Gd5Mo2O12 (P1, No. 1) by r²SCAN+U => stiffness coefficient c24 -1.9 GPa, stiffness coefficient c25 0.0 GPa, stiffness coefficient c26 -0.6 GPa, stiffness coefficient c34 1.0 GPa, stiffness coefficient c35 2.9 GPa, stiffness coefficient c36 -1.0 GPa
TmNiSn (Pnma) by DFT-r2SCAN => stiffness coefficient c11 166 GPa, stiffness coefficient c12 48.3 GPa, stiffness coefficient c13 65.1 GPa, stiffness coefficient c22 164 GPa, stiffness coefficient c23 108 GPa, stiffness coefficient c33 166 GPa
Na2Sn(BO3)2 (R-3) by DFT-r2SCAN => stiffness coefficient c15 5.2 GPa
La2Sc2Ge2O (I4/mmm) by DFT-r2SCAN => stiffness coefficient c11 170 GPa, stiffness coefficient c12 63.4 GPa, stiffness coefficient c13 40.4 GPa, stiffness coefficient c33 120 GPa, stiffness coefficient c44 46.2 GPa, stiffness coefficient c66 86.1 GPa
SrB2Se4 (R-3, No. 148) by r²SCAN+rVV10 => stiffness coefficient c15 1.7 GPa
Sr2Zr3O8 (C2/m, No. 12) by DFT-r2SCAN => stiffness coefficient c44 59.5 GPa, stiffness coefficient c55 55.4 GPa, stiffness coefficient c66 28.4 GPa, stiffness coefficient c15 -6.0 GPa, stiffness coefficient c25 -4.7 GPa, stiffness coefficient c35 -25.1 GPa
C12H12Dy2N2O16 (P-1) by r²SCAN+rVV10 => stiffness coefficient c11 55.5 GPa, stiffness coefficient c12 35.3 GPa, stiffness coefficient c13 36.6 GPa, stiffness coefficient c22 66.6 GPa, stiffness coefficient c23 34.1 GPa, stiffness coefficient c33 56.8 GPa
La2YInO6 (P21/c, No. 14) by DFT-r2SCAN => stiffness coefficient c44 74.4 GPa, stiffness coefficient c55 61.4 GPa, stiffness coefficient c66 62.2 GPa, stiffness coefficient c15 -0.4 GPa, stiffness coefficient c25 5.5 GPa, stiffness coefficient c35 -8.4 GPa